PBEsol+DMFT gives tetragonal HfFe2Pd9 (P4/mmm) (+2% (110) biaxial strain) a largest lasting magnetic moment of any d shell in the paramagnetic regime of 3.038 μB and a maximum instantaneous local moment of a d shell of 3.139 μB.